RbNbF6 (rubidium hexafluoroniobate) [#148] by r²SCAN → volume of the unit cell (hexagonal axes) 387.8 Å³, number of formula units Z 3
RbIrF6 (rubidium hexafluoroiridate(V)) [#166] by WC → unit cell volume (hexagonal axes) 407.1 Å³, number of formula units Z 3